First-principles data

Crystal, Space group, Method, Remark, Result
AlSi2O5(OH), P1, r²SCAN+D4, -, volume of the unit cell (10 atoms) 119.7 Å³; volume per atom 11.97 Å³
rhombohedral perovskite LaAlO3, -, SevenNet-l3i5 (machine-learned potential), -, cell volume V (hexagonal axes) 334.4 Å³; number of formula units Z 6
bcc Cr, -, r2SCAN, doubtful, cell volume V (2 atoms) 22.43 Å³
Ba6AgAu3, P2_1/m, r2SCAN, -, volume of the conventional unit cell 848.2 Å³; number of formula units Z 2
Cu3Al2GaS6, C2/m, PET-OMAD-S (machine-learned potential), -, cell volume V (Z = 2) 442.7 Å³
RuBrF3, Cmmm, r²SCAN+rVV10, -, unit cell volume (20 atoms) 330.4 Å³; volume per atom 16.52 Å³
FrZnAs, P-6m2, PBEsol, -, conventional cell volume (3 atoms) 91.83 Å³
Rh3CdPbS2, R-3m, r2SCAN, -, volume of the conventional unit cell (hexagonal axes) 386.2 Å³; number of formula units Z 3
ordered Mg0.25Zn1.75Rh, P-1, r2SCAN, -, unit cell volume (12 atoms) 167.6 Å³; volume per atom 13.97 Å³
Nb4AlGeC2, P-6m2, r2SCAN, -, unit-cell volume 115.6 Å³; number of formula units Z 1; volume per atom 14.45 Å³
Ag2AuIn, P4/mmm, PET-OMat-S (machine-learned potential), -, unit cell volume 75.83 Å³; number of formula units Z 1
K2ZrWN4, I-4, r2SCAN, -, unit cell volume (Z = 2) 298.1 Å³
NaNbO2, P63/mmc, r2SCAN, -, unit cell volume (Z = 2) 86.96 Å³
Ta2NbSi, Ama2, AM05, -, volume of the unit cell (16 atoms) 259.2 Å³; volume per atom 16.20 Å³
Hf2Sb, P4/nmm, PBE, -, unit-cell volume (Z = 2) 133.0 Å³
RbPa(BO3)2, C2/c, r2SCAN, -, conventional cell volume (40 atoms) 607.6 Å³
TaNb2WO8, Cmm2, PET-OMAD-S (machine-learned potential), -, cell volume 277.4 Å³; number of formula units Z 2
YInN2, P4/mmm, r2SCAN, -, volume of the conventional unit cell 55.16 Å³; number of atoms in the cell 4; volume per atom 13.79 Å³
TiSi7C8, P3m1, LDA, -, unit cell volume 168.0 Å³; number of atoms in the cell 16
MnNiSn, F-43m, r2SCAN, -, cell volume 205.1 Å³; number of formula units Z 4; volume per atom 17.09 Å³
KSr2Ca2N2ClF2, R3m, r2SCAN, -, "volume of the conventional unit cell (hexagonal axes, 30 atoms) 567.3 Å³"
MgMoO4, P-1, r2SCAN, -, unit-cell volume 130.8 Å³; number of atoms in the cell 12
TiSbCO5, C2/m, r²SCAN+U+rVV10, -, volume of the unit cell 416.0 Å³; number of atoms in the cell 32
SrSc2O2, I4/mmm, r2SCAN, -, unit cell volume (140 atoms) 2849 Å³; volume per atom 20.35 Å³